compound	space group	theory	result
BiMnF8	Imm2	r²SCAN+U+rVV10	unit cell volume 269.2 Å³; number of formula units Z 2; volume per atom 13.46 Å³
NiIrSi	#216	PET-OMat-S (machine-learned potential)	volume of the conventional unit cell 171.7 Å³; number of formula units Z 4; volume per atom 14.31 Å³
Sn₂OsNiNb₂	#122	r2SCAN	cell volume 454.8 Å³; number of formula units Z 4
GeMo₃C₃Sn	#156	PBE	volume of the unit cell 126.3 Å³; number of formula units Z 1
In₃CdIr₂Ba₂	#8	r2SCAN	unit cell volume 418.2 Å³; number of formula units Z 2
Al₂SrS₄	#97	PBEsol+SOC	conventional cell volume (Z = 2) 318.5 Å³
AlIn₂N₃	#36	r2SCAN	unit cell volume (24 atoms) 326.2 Å³
Cu₂NiAl	#25	r²SCAN+rVV10	unit cell volume (4 atoms) 46.45 Å³
VOF2	C2/c	AM05	conventional cell volume 188.5 Å³; number of formula units Z 4
CrSO₄	#63	r²SCAN+U	unit cell volume 289.2 Å³; number of atoms in the cell 24
CoSi	P21/c	r2SCAN	volume of the conventional unit cell (16 atoms) 168.2 Å³
Al₆P₂NAs₃	#157	GFN1-xTB (tight binding)	unit cell volume (Z = 1) 235.4 Å³
InSiSe₃	#12	r²SCAN+rVV10	volume of the unit cell (Z = 4) 506.8 Å³
ScRbS₂	#194	r2SCAN	cell volume (Z = 2) 194.4 Å³
ScAgO₂	#12	PBEsol+D3(BJ)	unit cell volume 105.7 Å³; number of formula units Z 2
RhLi₂N	#164	r2SCAN	cell volume 46.48 Å³; number of formula units Z 1; volume per atom 11.62 Å³
GaPdNa₆K₂	#129	r2SCAN	unit-cell volume (20 atoms) 786.0 Å³; volume per atom 39.30 Å³
CdPbSSe	#160	PET-OMat-S (machine-learned potential)	conventional cell volume (hexagonal axes, Z = 3) 357.6 Å³
KAgPu2Cl8	P2/m	r²SCAN+U	conventional cell volume 369.5 Å³; number of formula units Z 1; volume per atom 30.79 Å³
KN₃O₄	#14	r2SCAN	unit cell volume 429.4 Å³; number of formula units Z 4
Pb₂Cs₂I₅Br	#139	PET-OMAD-S+D3(BJ) (machine-learned potential)	unit-cell volume 899.9 Å³; number of formula units Z 2
Ga4NPAs2	Pm	HSE06	volume of the conventional unit cell (Z = 1) 151.7 Å³
TiZr₂WN₂	#38	PBEsol	volume of the unit cell 165.2 Å³; number of formula units Z 2
PbInI5	P4/n	r²SCAN+rVV10	volume of the unit cell (Z = 2) 606.8 Å³
NbTaC₂	#25	PET-OMAD-S (machine-learned potential)	unit cell volume 45.29 Å³; number of formula units Z 1
ordered Mg₀.₈Cd₀.₂O	#166	MACE-MPA-0 (machine-learned potential)	unit cell volume (hexagonal axes) 312.4 Å³; number of atoms in the cell 30
NiAs-type AlAs	P63/mmc	MACE-MPA-0 (machine-learned potential)	unit-cell volume 74.21 Å³; number of formula units Z 2
Pt3Ge	I4/mcm	r2SCAN	unit-cell volume 244.3 Å³; number of formula units Z 4; volume per atom 15.27 Å³
InZnIr	#47	r2SCAN	conventional cell volume (Z = 1) 56.94 Å³
titanite-type CaSi₂O₅	-	PET-OMat-S+D3(BJ) (machine-learned potential)	unit cell volume 324.2 Å³; number of atoms in the cell 32; volume per atom 10.13 Å³
ordered CdTe₀.₇₅S₀.₂₅	#8	r2SCAN	volume of the conventional unit cell 521.9 Å³; number of atoms in the cell 16
CoSc₆Te₂	#189	LDA	volume of the conventional unit cell 180.4 Å³; number of atoms in the cell 9